Computed values

r2SCAN + spin-orbit coupling run on tetragonal GaBiSr2O6 (I4/m), hole transport (remark: The undoped crystal's own electrons and holes change the coefficient by 10 μV/K or more up to 10¹⁹ per cm³ at 900 K, and the second set's often at heavier doping and lower temperature too. Those values hang on the gap, and on giving electrons and holes the same relaxation time. r2SCAN usually makes a gap too narrow. HSE06 gives these bands a gap of 1.80 eV) finished: thermoelectric power (TEP) at 600 K with doping of 1e+18 per cubic centimetre = 811 μV/K, thermoelectric power (TEP) at 600 K with doping of 1e+19 per cubic centimetre = 614 μV/K, thermoelectric power (TEP) at 600 K with doping of 1e+20 per cubic centimetre = 415 μV/K, thermoelectric power (TEP) at 600 K with doping of 1e+21 per cubic centimetre = 218 μV/K
r2SCAN + spin-orbit coupling run on Nd4O4Se3 (Amm2), electrons finished: thermoelectric power (TEP) at 600 K with doping of 1e+18 per cubic centimetre = -587 μV/K, thermoelectric power (TEP) at 600 K with doping of 1e+19 per cubic centimetre = -390 μV/K, thermoelectric power (TEP) at 600 K with doping of 1e+20 per cubic centimetre = -208 μV/K, thermoelectric power (TEP) at 600 K with doping of 1e+21 per cubic centimetre = -68 μV/K
HSE06 + spin-orbit coupling run on Mg4P6ON12 (I-43m), holes finished: thermoelectric power (TEP) at 600 K with doping of 1e+18 per cubic centimetre = 831 μV/K, thermoelectric power (TEP) at 600 K with doping of 1e+19 per cubic centimetre = 633 μV/K, thermoelectric power (TEP) at 600 K with doping of 1e+20 per cubic centimetre = 434 μV/K, thermoelectric power (TEP) at 600 K with doping of 1e+21 per cubic centimetre = 235 μV/K
HSE06 + spin-orbit coupling run on monoclinic ZrCu2Te2Se (C2/m), electron carriers finished: thermoelectric power (TEP) at 600 K with doping of 1e+18 per cubic centimetre = -537 μV/K, thermoelectric power (TEP) at 600 K with doping of 1e+19 per cubic centimetre = -393 μV/K, thermoelectric power (TEP) at 600 K with doping of 1e+20 per cubic centimetre = -201 μV/K, thermoelectric power (TEP) at 600 K with doping of 1e+21 per cubic centimetre = -42 μV/K
r2SCAN + spin-orbit coupling run on Sm4O4Se3 (Amm2), holes finished: thermoelectric power (TEP) at 600 K with doping of 1e+18 per cubic centimetre = 702 μV/K, thermoelectric power (TEP) at 600 K with doping of 1e+19 per cubic centimetre = 504 μV/K, thermoelectric power (TEP) at 600 K with doping of 1e+20 per cubic centimetre = 312 μV/K, thermoelectric power (TEP) at 600 K with doping of 1e+21 per cubic centimetre = 127 μV/K
HSE06 + spin-orbit coupling run on monoclinic Ag2YSbS4 (P2/m), electron carriers finished: thermoelectric power (TEP) at 600 K with doping of 1e+18 per cubic centimetre = -508 μV/K, thermoelectric power (TEP) at 600 K with doping of 1e+19 per cubic centimetre = -315 μV/K, thermoelectric power (TEP) at 600 K with doping of 1e+20 per cubic centimetre = -155 μV/K, thermoelectric power (TEP) at 600 K with doping of 1e+21 per cubic centimetre = -69 μV/K
HSE06 + spin-orbit coupling run on rocksalt YN (Fm-3m), hole transport finished: thermoelectric power (TEP) at 600 K with doping of 1e+18 per cubic centimetre = 609 μV/K, thermoelectric power (TEP) at 600 K with doping of 1e+19 per cubic centimetre = 412 μV/K, thermoelectric power (TEP) at 600 K with doping of 1e+20 per cubic centimetre = 226 μV/K, thermoelectric power (TEP) at 600 K with doping of 1e+21 per cubic centimetre = 87 μV/K
r2SCAN + spin-orbit coupling run on tetragonal V4Ag2CaO12 (P4/nbm), hole transport (remark: The holes are so heavy that they may hop rather than move in bands, which the calculation assumes) finished: thermoelectric power (TEP) at 600 K with doping of 1e+18 per cubic centimetre = 770 μV/K, thermoelectric power (TEP) at 600 K with doping of 1e+19 per cubic centimetre = 571 μV/K, thermoelectric power (TEP) at 600 K with doping of 1e+20 per cubic centimetre = 374 μV/K, thermoelectric power (TEP) at 600 K with doping of 1e+21 per cubic centimetre = 182 μV/K
r2SCAN + spin-orbit coupling run on Hg(NO3)I (Pnma), holes (remark: The holes are so heavy that they may hop rather than move in bands, which the calculation assumes) finished: thermoelectric power (TEP) at 600 K with doping of 1e+18 per cubic centimetre = 800 μV/K, thermoelectric power (TEP) at 600 K with doping of 1e+19 per cubic centimetre = 601 μV/K, thermoelectric power (TEP) at 600 K with doping of 1e+20 per cubic centimetre = 403 μV/K, thermoelectric power (TEP) at 600 K with doping of 1e+21 per cubic centimetre = 206 μV/K
HSE06 + spin-orbit coupling run on tetragonal AlGaCu2S4 (I-42m), electron carriers finished: thermoelectric power (TEP) at 600 K with doping of 1e+18 per cubic centimetre = -408 μV/K, thermoelectric power (TEP) at 600 K with doping of 1e+19 per cubic centimetre = -218 μV/K, thermoelectric power (TEP) at 600 K with doping of 1e+20 per cubic centimetre = -90 μV/K
r2SCAN + spin-orbit coupling run on rhombohedral ZrMgO3 (R3c), hole transport (remark: The holes are so heavy that they may hop rather than move in bands, which the calculation assumes) finished: thermoelectric power (TEP) at 600 K with doping of 1e+18 per cubic centimetre = 898 μV/K, thermoelectric power (TEP) at 600 K with doping of 1e+19 per cubic centimetre = 700 μV/K, thermoelectric power (TEP) at 600 K with doping of 1e+20 per cubic centimetre = 502 μV/K, thermoelectric power (TEP) at 600 K with doping of 1e+21 per cubic centimetre = 303 μV/K
r2SCAN + spin-orbit coupling run on tetragonal MgRb3H5 (I4/mcm), electron carriers finished: thermoelectric power (TEP) at 600 K with doping of 1e+18 per cubic centimetre = -669 μV/K, thermoelectric power (TEP) at 600 K with doping of 1e+19 per cubic centimetre = -471 μV/K, thermoelectric power (TEP) at 600 K with doping of 1e+20 per cubic centimetre = -276 μV/K, thermoelectric power (TEP) at 600 K with doping of 1e+21 per cubic centimetre = -105 μV/K
HSE06 + spin-orbit coupling run on tetragonal PdCs2I2Cl4 (I4/mmm), electron carriers finished: thermoelectric power (TEP) at 600 K with doping of 1e+18 per cubic centimetre = -592 μV/K, thermoelectric power (TEP) at 600 K with doping of 1e+19 per cubic centimetre = -396 μV/K, thermoelectric power (TEP) at 600 K with doping of 1e+20 per cubic centimetre = -212 μV/K, thermoelectric power (TEP) at 600 K with doping of 1e+21 per cubic centimetre = -57 μV/K
HSE06 + spin-orbit coupling run on triclinic C10H16O10Zn (P-1), electron carriers finished: thermoelectric power (TEP) at 600 K with doping of 1e+18 per cubic centimetre = -692 μV/K, thermoelectric power (TEP) at 600 K with doping of 1e+19 per cubic centimetre = -494 μV/K, thermoelectric power (TEP) at 600 K with doping of 1e+20 per cubic centimetre = -297 μV/K, thermoelectric power (TEP) at 600 K with doping of 1e+21 per cubic centimetre = -107 μV/K
r2SCAN + spin-orbit coupling run on monoclinic TmO2H2Cl (P21/m), electron carriers finished: thermoelectric power (TEP) at 600 K with doping of 1e+18 per cubic centimetre = -596 μV/K, thermoelectric power (TEP) at 600 K with doping of 1e+19 per cubic centimetre = -398 μV/K, thermoelectric power (TEP) at 600 K with doping of 1e+20 per cubic centimetre = -210 μV/K, thermoelectric power (TEP) at 600 K with doping of 1e+21 per cubic centimetre = -75 μV/K
r2SCAN + spin-orbit coupling run on tetragonal TaIrO4 (I41md), hole transport (remark: The undoped crystal's own electrons and holes change the coefficient by 10 μV/K or more up to 10¹⁸ per cm³ at 900 K, and the second set's often at heavier doping and lower temperature too. Those values hang on the gap, and on giving electrons and holes the same relaxation time. r2SCAN usually makes a gap too narrow. HSE06 gives these bands a gap of 2.34 eV) finished: thermoelectric power (TEP) at 600 K with doping of 1e+18 per cubic centimetre = 705 μV/K, thermoelectric power (TEP) at 600 K with doping of 1e+19 per cubic centimetre = 507 μV/K, thermoelectric power (TEP) at 600 K with doping of 1e+20 per cubic centimetre = 312 μV/K, thermoelectric power (TEP) at 600 K with doping of 1e+21 per cubic centimetre = 136 μV/K
HSE06 + spin-orbit coupling run on tetragonal PdRb3H5 (P4/mbm), electron carriers finished: thermoelectric power (TEP) at 600 K with doping of 1e+18 per cubic centimetre = -731 μV/K, thermoelectric power (TEP) at 600 K with doping of 1e+19 per cubic centimetre = -533 μV/K, thermoelectric power (TEP) at 600 K with doping of 1e+20 per cubic centimetre = -336 μV/K, thermoelectric power (TEP) at 600 K with doping of 1e+21 per cubic centimetre = -150 μV/K
HSE06 + spin-orbit coupling run on monoclinic PdP2O6 (C2/c), electron carriers finished: thermoelectric power (TEP) at 600 K with doping of 1e+18 per cubic centimetre = -766 μV/K, thermoelectric power (TEP) at 600 K with doping of 1e+19 per cubic centimetre = -568 μV/K, thermoelectric power (TEP) at 600 K with doping of 1e+20 per cubic centimetre = -370 μV/K, thermoelectric power (TEP) at 600 K with doping of 1e+21 per cubic centimetre = -176 μV/K
r2SCAN + spin-orbit coupling run on tetragonal SnGa2MgN4 (I-42m), hole transport finished: thermoelectric power (TEP) at 600 K with doping of 1e+18 per cubic centimetre = 748 μV/K, thermoelectric power (TEP) at 600 K with doping of 1e+19 per cubic centimetre = 550 μV/K, thermoelectric power (TEP) at 600 K with doping of 1e+20 per cubic centimetre = 353 μV/K, thermoelectric power (TEP) at 600 K with doping of 1e+21 per cubic centimetre = 170 μV/K
r2SCAN + spin-orbit coupling run on tetragonal AlGaAg2Te4 (I-4), hole transport finished: thermoelectric power (TEP) at 600 K with doping of 1e+18 per cubic centimetre = 541 μV/K, thermoelectric power (TEP) at 600 K with doping of 1e+19 per cubic centimetre = 348 μV/K, thermoelectric power (TEP) at 600 K with doping of 1e+20 per cubic centimetre = 184 μV/K, thermoelectric power (TEP) at 600 K with doping of 1e+21 per cubic centimetre = 71 μV/K
r2SCAN + spin-orbit coupling run on rhombohedral PrKTe2 (R-3m), electron carriers finished: thermoelectric power (TEP) at 600 K with doping of 1e+18 per cubic centimetre = -619 μV/K, thermoelectric power (TEP) at 600 K with doping of 1e+19 per cubic centimetre = -422 μV/K, thermoelectric power (TEP) at 600 K with doping of 1e+20 per cubic centimetre = -230 μV/K, thermoelectric power (TEP) at 600 K with doping of 1e+21 per cubic centimetre = -83 μV/K
r2SCAN + spin-orbit coupling run on BaSr2Hf2O7 (I4/mmm), holes finished: thermoelectric power (TEP) at 600 K with doping of 1e+18 per cubic centimetre = 761 μV/K, thermoelectric power (TEP) at 600 K with doping of 1e+19 per cubic centimetre = 563 μV/K, thermoelectric power (TEP) at 600 K with doping of 1e+20 per cubic centimetre = 367 μV/K, thermoelectric power (TEP) at 600 K with doping of 1e+21 per cubic centimetre = 192 μV/K
r2SCAN + spin-orbit coupling run on orthorhombic WNa5O4N (Cmc21), hole transport (remark: The holes are so heavy that they may hop rather than move in bands, which the calculation assumes) finished: thermoelectric power (TEP) at 600 K with doping of 1e+18 per cubic centimetre = 880 μV/K, thermoelectric power (TEP) at 600 K with doping of 1e+19 per cubic centimetre = 681 μV/K, thermoelectric power (TEP) at 600 K with doping of 1e+20 per cubic centimetre = 483 μV/K, thermoelectric power (TEP) at 600 K with doping of 1e+21 per cubic centimetre = 287 μV/K
HSE06 + spin-orbit coupling run on open-framework Si (Si24) (Cmcm), holes finished: thermoelectric power (TEP) at 600 K with doping of 1e+18 per cubic centimetre = 485 μV/K, thermoelectric power (TEP) at 600 K with doping of 1e+19 per cubic centimetre = 289 μV/K, thermoelectric power (TEP) at 600 K with doping of 1e+20 per cubic centimetre = 116 μV/K
r2SCAN + spin-orbit coupling run on nevskite (BiSe), electron carriers (remark: The undoped crystal's own electrons and holes change the coefficient by 10 μV/K or more up to 10²⁰ per cm³ at 300 K, up to 10²⁰ at 600 K and up to 10²⁰ at 900 K, and the second set's often at heavier doping and lower temperature too. Those values hang on the overlap, and on giving electrons and holes the same relaxation time. r2SCAN can close a real gap. HSE06 gives these bands no gap) finished: thermoelectric power (TEP) at 600 K with doping of 1e+18 per cubic centimetre = -40 μV/K, thermoelectric power (TEP) at 600 K with doping of 1e+19 per cubic centimetre = -44 μV/K, thermoelectric power (TEP) at 600 K with doping of 1e+20 per cubic centimetre = -70 μV/K
HSE06 + spin-orbit coupling run on CaHfGeO5 (C2/c), electrons finished: thermoelectric power (TEP) at 600 K with doping of 1e+18 per cubic centimetre = -478 μV/K, thermoelectric power (TEP) at 600 K with doping of 1e+19 per cubic centimetre = -283 μV/K, thermoelectric power (TEP) at 600 K with doping of 1e+20 per cubic centimetre = -114 μV/K
HSE06 + spin-orbit coupling run on tetragonal ZnCdMg6O8 (P4/mmm), hole transport finished: thermoelectric power (TEP) at 600 K with doping of 1e+18 per cubic centimetre = 571 μV/K, thermoelectric power (TEP) at 600 K with doping of 1e+19 per cubic centimetre = 372 μV/K, thermoelectric power (TEP) at 600 K with doping of 1e+20 per cubic centimetre = 175 μV/K, thermoelectric power (TEP) at 600 K with doping of 1e+21 per cubic centimetre = 41 μV/K
r2SCAN + spin-orbit coupling run on monoclinic Ca2Ba3Si2N6 (C2/c), hole transport finished: thermoelectric power (TEP) at 600 K with doping of 1e+18 per cubic centimetre = 679 μV/K, thermoelectric power (TEP) at 600 K with doping of 1e+19 per cubic centimetre = 481 μV/K, thermoelectric power (TEP) at 600 K with doping of 1e+20 per cubic centimetre = 286 μV/K, thermoelectric power (TEP) at 600 K with doping of 1e+21 per cubic centimetre = 111 μV/K
HSE06 + spin-orbit coupling run on double perovskite WMgBa2O6, electron carriers finished: thermoelectric power (TEP) at 600 K with doping of 1e+18 per cubic centimetre = -728 μV/K, thermoelectric power (TEP) at 600 K with doping of 1e+19 per cubic centimetre = -530 μV/K, thermoelectric power (TEP) at 600 K with doping of 1e+20 per cubic centimetre = -333 μV/K, thermoelectric power (TEP) at 600 K with doping of 1e+21 per cubic centimetre = -152 μV/K
r2SCAN + spin-orbit coupling run on orthorhombic InOCl (Pmmn), hole transport finished: thermoelectric power (TEP) at 600 K with doping of 1e+18 per cubic centimetre = 795 μV/K, thermoelectric power (TEP) at 600 K with doping of 1e+19 per cubic centimetre = 597 μV/K, thermoelectric power (TEP) at 600 K with doping of 1e+20 per cubic centimetre = 398 μV/K, thermoelectric power (TEP) at 600 K with doping of 1e+21 per cubic centimetre = 201 μV/K
r2SCAN + spin-orbit coupling run on rhombohedral SiP2Se6 (R3), electron carriers finished: thermoelectric power (TEP) at 600 K with doping of 1e+18 per cubic centimetre = -426 μV/K, thermoelectric power (TEP) at 600 K with doping of 1e+19 per cubic centimetre = -237 μV/K, thermoelectric power (TEP) at 600 K with doping of 1e+20 per cubic centimetre = -114 μV/K, thermoelectric power (TEP) at 600 K with doping of 1e+21 per cubic centimetre = -103 μV/K
r2SCAN + spin-orbit coupling run on rhombohedral CuLuO2 (R-3m), hole transport finished: thermoelectric power (TEP) at 600 K with doping of 1e+18 per cubic centimetre = 848 μV/K, thermoelectric power (TEP) at 600 K with doping of 1e+19 per cubic centimetre = 650 μV/K, thermoelectric power (TEP) at 600 K with doping of 1e+20 per cubic centimetre = 451 μV/K, thermoelectric power (TEP) at 600 K with doping of 1e+21 per cubic centimetre = 253 μV/K